DFT results

Task: estimate the r2SCAN result for cubic ordered In0.25Al0.75As (space group P-43m, cubic).
Answer: root-mean-square displacement of In along one axis at 0 K 0.040 Å, root-mean-square displacement of Al along one axis at 0 K 0.052 Å and root-mean-square displacement of As along one axis at 0 K 0.041 Å

Task: estimate the r²SCAN+rVV10 result for monoclinic Th(NO3)2(OH)2·2H2O (space group C2/c, monoclinic).
Answer: root-mean-square displacement of Th along one axis at 0 K 0.031 Å, root-mean-square displacement of N along one axis at 0 K 0.057 Å, root-mean-square displacement of H along one axis at 0 K 0.144 Å and root-mean-square displacement of O along one axis at 0 K 0.070 Å

Task: estimate the r²SCAN+rVV10 result for orthorhombic SrYAgTe3 (space group Pnma, orthorhombic).
Answer: root-mean-square displacement of Ag along one axis at 0 K 0.049 Å, root-mean-square displacement of Sr along one axis at 0 K 0.048 Å, root-mean-square displacement of Y along one axis at 0 K 0.042 Å and root-mean-square displacement of Te along one axis at 0 K 0.040 Å

Task: estimate the r2SCAN result for TlV5S8 (space group Cm).
Answer: root-mean-square displacement of Tl along one axis at 0 K 0.051 Å, root-mean-square displacement of V along one axis at 0 K 0.044 Å and root-mean-square displacement of S along one axis at 0 K 0.048 Å

Q: What does r2SCAN give for SnNbS2 (space group P63/mmc)?
A: The root-mean-square displacement of Sn along one axis at 0 K is 0.049 Å, the root-mean-square displacement of Nb along one axis at 0 K is 0.033 Å and the root-mean-square displacement of S along one axis at 0 K is 0.046 Å.

Q: What does r2SCAN give for monoclinic Y2Si2O7 (space group P2_1/m, monoclinic)?
A: The root-mean-square displacement of Y along one axis at 0 K is 0.036 Å, the root-mean-square displacement of Si along one axis at 0 K is 0.040 Å and the root-mean-square displacement of O along one axis at 0 K is 0.056 Å.

Task: estimate the r2SCAN result for cryolite-type Na3ScCl6.
Answer: root-mean-square displacement of Na along one axis at 0 K 0.082 Å, root-mean-square displacement of Sc along one axis at 0 K 0.050 Å and root-mean-square displacement of Cl along one axis at 0 K 0.066 Å

Task: estimate the r²SCAN+rVV10 result for orthorhombic CsPrZnTe3 (space group Cmcm, orthorhombic).
Answer: root-mean-square displacement of Cs along one axis at 0 K 0.052 Å, root-mean-square displacement of Pr along one axis at 0 K 0.041 Å, root-mean-square displacement of Zn along one axis at 0 K 0.053 Å and root-mean-square displacement of Te along one axis at 0 K 0.042 Å